{"compound": "SnGe2Si", "space_group": "I-42d", "method": "hybrid DFT (HSE06)", "calculated Eg^dir [eV]": 1.05}
{"compound": "Ba2V4Te3O18", "space_group": "C2/c", "method": "DFT (PBE)", "remark": "it relaxed far from the starting structure", "calculated Eg^dir [eV]": 2.85}
{"compound": "InGeTe3", "space_group": "R-3", "method": "GW (G0W0 from r²SCAN)", "calculated Eg^dir [eV]": 1.34, "quasiparticle weight at the valence band maximum": 0.76, "quasiparticle weight at the conduction band minimum": 0.78, "calculated band gap with SOC [eV]": 1.06, "calculated smallest direct gap including spin–orbit coupling (SOC) [eV]": 1.12}
{"compound": "tellurium disulfide", "space_group": "C2", "method": "hybrid DFT (HSE06)", "calculated Eg^dir [eV]": 2.22}
{"compound": "Ba3Ga2As4", "space_group": "C2/m", "method": "hybrid DFT (HSE06)", "calculated Eg^dir [eV]": 0.26, "calculated band gap with SOC [eV]": 0.20, "calculated smallest direct gap including spin–orbit coupling (SOC) [eV]": 0.25}
{"compound": "cubic rubidium tetrahydridoborate", "space_group": "F-43m", "method": "hybrid DFT (HSE06)", "calculated Eg^dir [eV]": 7.45, "calculated band gap with SOC [eV]": 7.34}
{"compound": "Cs3CdH5", "space_group": "I4/mcm", "method": "DFT (r2SCAN)", "calculated Eg^dir [eV]": 3.06}
{"compound": "Ir4Ge5", "space_group": "P-4c2", "method": "hybrid DFT (HSE06)", "calculated Eg^dir [eV]": 0.49, "calculated band gap with SOC [eV]": 0.41, "calculated smallest direct gap including spin–orbit coupling (SOC) [eV]": 0.46}
{"compound": "Na3LaCe2Se6", "space_group": "C2/m", "method": "hybrid DFT (HSE06)", "calculated Eg^dir [eV]": 3.09}
{"compound": "(O2)PtF6", "space_group": "R-3", "method": "hybrid DFT (HSE06)", "calculated Eg^dir [eV]": 0.07}
{"compound": "MgMnN2", "space_group": "Pnma", "method": "DFT (r2SCAN)", "calculated Eg^dir [eV]": 0.36}
{"compound": "BaGeN2", "space_group": "I-42d", "method": "hybrid DFT (HSE06)", "calculated Eg^dir [eV]": 4.00, "calculated band gap with SOC [eV]": 3.67}
{"compound": "ZnBe3Te4", "space_group": "P-43m", "method": "hybrid DFT (HSE06)", "calculated Eg^dir [eV]": 2.71, "calculated band gap with SOC [eV]": 2.40}
{"compound": "Na3Rh2US6", "space_group": "C2/m", "method": "hybrid DFT (HSE06)", "calculated Eg^dir [eV]": 0.34}
{"compound": "La2Ag2O2TeSe", "space_group": "P4mm", "method": "GW (G0W0 from r²SCAN)", "calculated Eg^dir [eV]": 2.25, "quasiparticle weight at the valence band maximum": 0.78, "quasiparticle weight at the conduction band minimum": 0.80, "calculated band gap with SOC [eV]": 2.07, "calculated smallest direct gap including spin–orbit coupling (SOC) [eV]": 2.07}
{"compound": "Nb2O2(Se2O5)(SeO3)2", "space_group": "Pc", "method": "hybrid DFT (HSE06)", "calculated Eg^dir [eV]": 3.73, "calculated band gap with SOC [eV]": 3.70}
{"compound": "Tl2ScGaCl6", "space_group": "R-3", "method": "hybrid DFT (HSE06)", "calculated Eg^dir [eV]": 3.64, "calculated band gap with SOC [eV]": 3.46, "calculated smallest direct gap including spin–orbit coupling (SOC) [eV]": 3.52}
{"compound": "Mg2GeS3", "space_group": "P-3m1", "method": "HSE06+D3", "calculated Eg^dir [eV]": 2.13, "calculated density [g cm⁻³]": 3.41, "energy above the lowest-energy combination of other phases [meV atom⁻¹]": 90}
{"compound": "LiCu4B10C10N10I5", "space_group": "P1", "method": "hybrid DFT (HSE06)", "calculated Eg^dir [eV]": 0.85, "calculated band gap with SOC [eV]": 0.85}
{"compound": "C24H20N2O12", "space_group": "P-1", "method": "hybrid DFT (HSE06)", "calculated Eg^dir [eV]": 3.76, "calculated band gap with SOC [eV]": 3.65}
{"compound": "BaGd2Se4", "space_group": "Pnma", "method": "hybrid DFT (HSE06)", "calculated Eg^dir [eV]": 2.08}
{"compound": "Sr2SnS4", "space_group": "Pnma", "measured": "Sr2SnS4 (orthorhombic): density 3.76 g/cm³ (calculated from X-ray cell)", "method": "hybrid DFT (HSE06)", "calculated Eg^dir [eV]": 3.60, "calculated band gap with SOC [eV]": 3.56, "calculated density [g cm⁻³]": 3.26, "energy above the lowest-energy combination of other phases [meV atom⁻¹]": -49}
{"compound": "Zn3Sn2O7", "space_group": "Cmc21", "method": "GW (G0W0 from r²SCAN)", "calculated Eg^dir [eV]": 3.35, "quasiparticle weight at the valence band maximum": 0.77, "quasiparticle weight at the conduction band minimum": 0.83, "calculated band gap with SOC [eV]": 3.35, "calculated smallest direct gap including spin–orbit coupling (SOC) [eV]": 3.35}
{"compound": "Sr2CaTe3", "space_group": "P-3m1", "method": "hybrid DFT (HSE06)", "calculated Eg^dir [eV]": 3.31, "calculated band gap with SOC [eV]": 2.07, "calculated smallest direct gap including spin–orbit coupling (SOC) [eV]": 3.06}